* Mg2CaBaGe2 (space group P-3m1, No. 164): r²SCAN real dielectric function ε_1(633 nm) 11, imaginary part of the dielectric function at 633 nm 20